Calculated properties

At the SevenNet-l3i5 (machine-learned potential) level, FeSi₄As₃P in No. 1 shows a unit cell volume of 159.0 Å³, a number of atoms in the cell of 9 and a volume per atom of 17.67 Å³. According to MACE-MPA-0 (machine-learned potential), monoclinic AlNbO₄ in No. 12 has a cell volume (24 atoms) of 295.4 Å³. According to DFT-PBEsol, BaSrSn₄ in No. 10 has a conventional cell volume of 198.8 Å³ and a number of formula units Z of 1. At the PBEsol+U level, Pb₂HfTiO₆ in No. 25 shows a volume of the unit cell of 133.3 Å³ and a number of atoms in the cell of 10. According to r2SCAN+U, CuO in C2/c has a volume of the unit cell (Z = 32) of 636.8 Å³ and a volume per atom of 9.950 Å³. At the DFT (r2SCAN) level, NiIrSi₂ in No. 31 shows a volume of the conventional unit cell (8 atoms) of 105.9 Å³. According to DFT (LDA), Sn₂As₂STe₄ in No. 164 has a unit-cell volume (Z = 1) of 241.5 Å³. At the vdW-DF3-opt1 level, PtCu2Al in F-43m shows a cell volume (Z = 4) of 208.4 Å³.